DFT results

We ran BEEF-vdW on Mg2Pd2Sn (Immm) and found that its unit cell volume is 194.7 Å³, its number of atoms in the cell is 10 and its volume per atom is 19.47 Å³. When BaSrTi2O6 (P4/mmm) is calculated with GGA-PBEsol, the unit-cell volume (10 atoms) is 122.4 Å³ and the volume per atom is 12.24 Å³. When MgTi2O4 (Cmcm) is calculated with GGA-PBEsol, the conventional cell volume (Z = 4) is 269.9 Å³. We ran r2SCAN+rVV10 on C14H28Al4B2Br14N4 (P-1) and found that its unit cell volume (66 atoms) is 994.6 Å³ and its volume per atom is 15.07 Å³. When C7H7ClO4 (P-1) is calculated with HSE06+D3, the cell volume (Z = 2) is 391.8 Å³ and the volume per atom is 10.31 Å³. When NaLaZr2O6 (Pmm2) is calculated with SevenNet-l3i5 (machine-learned potential), the cell volume V (10 atoms) is 146.1 Å³. When C14 Mo2Co3Si is calculated with HSE, the unit-cell volume (12 atoms) is 139.9 Å³. When ZrSn5N8 (R-3m) is calculated with r²SCAN, the unit-cell volume (hexagonal axes, Z = 3) is 558.9 Å³ and the volume per atom is 13.31 Å³. We ran r2SCAN+rVV10 on AgVF6 (R-3) and found that its unit cell volume (hexagonal axes, Z = 3) is 283.4 Å³. When LaGeSb (Cmcm) is calculated with r²SCAN, the conventional cell volume (Z = 4) is 328.7 Å³. When tetragonal indium monotelluride is calculated with PET-OMat-S (machine-learned potential), the conventional cell volume (16 atoms) is 540.8 Å³ and the volume per atom is 33.80 Å³. We ran rVV10 on Pd4Se2Te3S3 (P1) and found that its volume of the conventional unit cell (12 atoms) is 265.2 Å³.